Simulation summary

Q: What does PBE give for double perovskite barium magnesium tungstate?
A: The unit cell volume is 549.3 Å³ and the number of atoms in the cell is 40.

Q: What does PBE give for ZrSiO4 (zirconium silicate) (F-43m, No. 216)?
A: The unit cell volume (24 atoms) is 570.4 Å³.

Q: What does r2SCAN+rVV10 give for KMgPuBr6 (P-31c, No. 163)?
A: The unit cell volume (18 atoms) is 612.9 Å³.

Q: What does HSE06 give for YZn2AlGa (F222, No. 22)?
A: The unit cell volume (Z = 4) is 366.7 Å³.

Q: What does rev-vdW-DF2 give for PbSi6C3 (R3m)?
A: The unit cell volume (hexagonal axes) is 451.0 Å³ and the number of atoms in the cell is 30.

Task: estimate the HSE06 result for KLuO2 (R-3m, No. 166).
Answer: unit cell volume (hexagonal axes, Z = 3) 184.3 Å³ and volume per atom 15.36 Å³

Task: estimate the r2SCAN+rVV10 result for Pt2SeI2 (I-4m2).
Answer: unit cell volume (10 atoms) 278.9 Å³

Task: estimate the r2SCAN+rVV10 result for LaGeI (P-3m1, No. 164).
Answer: unit cell volume (Z = 2) 194.4 Å³ and volume per atom 32.40 Å³